DFT results

AlInSb2 [#156] | SCAN | unit cell volume: 127.7 Å³ | number of formula units Z: 1
Cs2Cd2SnTe4 [C2/m] | PET-MAD-S 1.6 (machine-learned potential) | unit cell volume (Z = 2): 696.6 Å³ | volume per atom: 38.70 Å³